* Pb2Ge5Se5Te2 [No. 44]: PBEsol unit-cell volume (Z = 2) 703.3 Å³
* In2AlSb3 [P3m1]: r2SCAN cell volume 398.6 Å³, number of formula units Z 2
* AgCuGa2O4 [No. 187]: PBEsol unit-cell volume 91.33 Å³, number of atoms in the cell 8
* Mg4CoPt3Sb4 [No. 215]: r2SCAN cell volume 241.2 Å³, number of atoms in the cell 12
* ZrTiMn2 [P4/mmm]: r2SCAN unit cell volume (4 atoms) 67.48 Å³
* Cu4HfTe4 [No. 121]: r²SCAN+rVV10 volume of the unit cell 435.8 Å³, number of formula units Z 2, volume per atom 24.21 Å³
* CsMg2F5 [Imma]: r2SCAN volume of the conventional unit cell (Z = 4) 512.6 Å³
* Al3Sn [No. 12]: PET-OMAD-S (machine-learned potential) unit cell volume 153.8 Å³, number of formula units Z 2, volume per atom 19.22 Å³
* InAuPtSn [No. 156]: PET-MAD-S 1.6 (machine-learned potential) cell volume 85.91 Å³, number of atoms in the cell 4
* samarium(III) telluride (Sm2Te3) [No. 62]: PET-OMat-S (machine-learned potential) cell volume 640.1 Å³, number of atoms in the cell 20, volume per atom 32.00 Å³
* TaMoW6 [No. 123]: PBEsol unit cell volume 126.7 Å³, number of atoms in the cell 8, volume per atom 15.84 Å³
* orthorhombic zinc tin nitride [No. 33]: r2SCAN cell volume V (Z = 4) 215.8 Å³, volume per atom 13.49 Å³
* lanthanum scandate (LaScO3) [No. 187]: PBEsol unit-cell volume (Z = 1) 91.46 Å³
* Pd3IrGe4 [C2/m]: r2SCAN cell volume V 263.2 Å³, number of atoms in the cell 16
* LiAlPCl [No. 186]: PET-MAD-S 1.6 (machine-learned potential) unit cell volume 184.3 Å³, number of formula units Z 2
* Cs2LuAgI6 [No. 225]: PBEsol unit cell volume (40 atoms) 1644 Å³, volume per atom 41.10 Å³
* Al4PAs3 [No. 25]: RPBE unit cell volume 186.4 Å³, number of atoms in the cell 8
* Sr4SeSTe2 [Pmm2]: r2SCAN volume of the unit cell 268.0 Å³, number of formula units Z 1
* zinc selenide (ZnSe): PET-OMAD-S (machine-learned potential) unit cell volume 179.0 Å³, number of formula units Z 4
* CdZn5Te6 [No. 156]: PET-OMat-S+D3(BJ) (machine-learned potential) cell volume 350.7 Å³, number of atoms in the cell 12
* TiVGe2Si2 [No. 22]: PET-OMAD-S (machine-learned potential) cell volume (24 atoms) 335.7 Å³, volume per atom 13.99 Å³
* Ta3NbFe12 [No. 229]: PBEsol volume of the unit cell (32 atoms) 381.2 Å³
* CaAgCu4 [I-4m2]: SevenNet-0 (machine-learned potential) cell volume V 184.6 Å³, number of formula units Z 2
* HgMg4Te5 [I-4]: PBEsol unit-cell volume 670.8 Å³, number of atoms in the cell 20
* GeSi6 [No. 160]: PBEsol cell volume (hexagonal axes, Z = 6) 856.5 Å³
* Al4Ge3SiSe4 [No. 6]: r²SCAN+rVV10 unit cell volume 287.4 Å³, number of formula units Z 1, volume per atom 23.95 Å³
* HfTaNbC3 [I4mm]: PET-OMat-S (machine-learned potential) unit cell volume (Z = 2) 140.2 Å³
* hafnium titanate (HfTiO4) [No. 11]: PBEsol unit-cell volume (12 atoms) 220.4 Å³
* Ca3Au2Bi2 [Immm]: r²SCAN+rVV10 unit-cell volume 393.5 Å³, number of formula units Z 2
* Sn3Hf3S6TeSe5 [No. 157]: PBE+D3(BJ) unit-cell volume (Z = 1) 435.2 Å³
* cubic BaTiO3 [Pm-3m]: PBE volume of the unit cell (5 atoms) 65.96 Å³
* MgZr3O [No. 221]: MS-PBEl conventional cell volume 91.95 Å³, number of atoms in the cell 5, volume per atom 18.39 Å³